First-principles data

Sn2FeTaO6 (Fm-3m) / PBEsol (remark: not the ground state) / magnetic moment: 4.91 μB per formula unit